According to r²SCAN+rVV10, CsLiPaS3 (space group Cmcm) has an electron mass parallel to the a-axis of 4.9 m₀, a conduction-band effective mass along c of 8.0 m₀ and an electron mass parallel to the b-axis of 42 m₀.
According to r²SCAN+rVV10, Cs3K2CuSb2 (space group R-3m) has an electron mass m* in the basal (ab) plane of 0.45 m₀ and a conduction-band effective mass along c of 0.34 m₀.
According to r²SCAN+rVV10, C15H13BrO4 (space group P-1) has an electron m* at 11° relative to the a axis of 4.2 m₀, an electron effective mass along an axis tilted 14 degrees from [11−1] of 13 m₀ and an electron effective mass along an axis tilted 19 degrees from [111] of 17 m₀.
According to DFT-r2SCAN, RuOsSb4 (space group P2/m) has an electron effective mass at 7° from the normal to the bc plane of 0.51 m₀, an electron mass parallel to the b-axis of 0.66 m₀ and an electron effective mass along a direction 7° from [001] of 1.7 m₀.
At the r²SCAN+U level, MgMn2O(PO4)2 (space group Pnma) shows an electron mass parallel to the b-axis of 0.56 m₀ and a conduction-band effective mass along c of 2.6 m₀.
According to r²SCAN+U, ZnMnF4 (space group Cc) has an electron m* at 5° relative to the a axis of 0.47 m₀, an electron mass parallel to the b-axis of 0.49 m₀ and an effective mass of electrons at an angle of 5° to the normal of the ab plane of 0.50 m₀.
According to r²SCAN+U, In3VF6 (space group Pnnm) has a conduction-band effective mass along c of 8.8 m₀.
According to DFT-r2SCAN, MgIn2IrO6 (space group R3) has an electron mass m* in the basal (ab) plane of 4.6 m₀.
According to r²SCAN+rVV10, C2H4K2N2O5 (space group P21/c) has an electron mass parallel to the b-axis of 9.1 m₀, an electron effective mass along a direction 17° from [001] of 9.6 m₀ and an electron effective mass at 17° from the normal to the bc plane of 22 m₀.
At the DFT-r2SCAN level, SrAg2HfF8 (space group Pmmm) shows an electron mass parallel to the b-axis of 0.53 m₀, a conduction-band effective mass along c of 0.61 m₀ and an electron mass parallel to the a-axis of 0.63 m₀.
At the r²SCAN+rVV10 level, C11H14Ag2I3NS2 (space group P-1) shows a conduction-band effective mass at 5° to the b direction of 3.6 m₀ and an electron effective mass along an axis tilted 11 degrees from [10−1] of 27 m₀.
At the r²SCAN+rVV10 level, KVS2 (space group C2/c) shows an electron m* at 14° relative to the a axis of 4.7 m₀, an electron mass parallel to the b-axis of 7.0 m₀ and an effective mass of electrons at an angle of 14° to the normal of the ab plane of 16 m₀.
According to r²SCAN+rVV10, KEuPS4 (space group Pnma) has an electron mass parallel to the b-axis of 0.55 m₀ and a conduction-band effective mass along c of 0.97 m₀.
According to DFT-r2SCAN, LiAc(CN2)2 (space group P2_1/m) has an electron mass parallel to the b-axis of 0.77 m₀, an electron effective mass at 5° from the normal to the bc plane of 1.6 m₀ and an electron effective mass along a direction 5° from [001] of 3.0 m₀.
According to r²SCAN+rVV10, Cs2ReOCl5 (space group I4mm) has an electron mass m* in the basal (ab) plane of 6.0 m₀ and a conduction-band effective mass along c of 3.6 m₀.
At the r²SCAN+rVV10 level, Ge3Te2Se (space group Pmmn) shows an electron mass parallel to the b-axis of 0.15 m₀, an electron mass parallel to the a-axis of 0.17 m₀ and a conduction-band effective mass along c of 0.18 m₀.
According to DFT-r2SCAN, Mg3Te4O11 (space group P-1) has an electron effective mass along an axis tilted 9 degrees from [10−1] of 0.84 m₀, a conduction-band effective mass at 12° to the b direction of 0.90 m₀ and an electron effective mass along an axis tilted 4 degrees from [1−11] of 2.3 m₀.
According to r²SCAN+U, Sr2W3O10 (space group C2/m) has an electron effective mass at 2° from the normal to the bc plane of 0.92 m₀, an electron mass parallel to the b-axis of 1.9 m₀ and an electron effective mass along a direction 2° from [001] of 4.5 m₀.
At the r²SCAN+rVV10 level, BaAu2SnS4 (space group I222) shows an electron mass parallel to the a-axis of 0.32 m₀, an electron mass parallel to the b-axis of 0.45 m₀ and a conduction-band effective mass along c of 0.48 m₀.
At the r²SCAN+rVV10 level, C10H8ClN3O2Zn (space group P-1) shows an electron effective mass along a direction 9° from [001] of 3.5 m₀, a conduction-band effective mass at 10° to the b direction of 5.0 m₀ and an electron effective mass at 6° from the normal to the bc plane of 32 m₀.
According to DFT-r2SCAN, BiPdO3 (space group P2_1/m) has an electron mass parallel to the b-axis of 1.1 m₀, an electron effective mass along a direction 6° from [001] of 5.9 m₀ and an electron effective mass at 6° from the normal to the bc plane of 12 m₀.
According to r²SCAN+rVV10, CsNiCl3-type CsCdBr3 has an electron mass m* in the basal (ab) plane of 0.32 m₀ and a conduction-band effective mass along c of 0.43 m₀.
At the r²SCAN+rVV10 level, Ru(CO)6(BF4)2 (space group I4/m) shows an electron mass m* in the basal (ab) plane of 12 m₀ and a conduction-band effective mass along c of 5.8 m₀.
According to r²SCAN+rVV10, C14H2F10N2 (space group P2_1/c) has an electron mass parallel to the a-axis of 1.0 m₀ and an electron mass parallel to the b-axis of 16 m₀.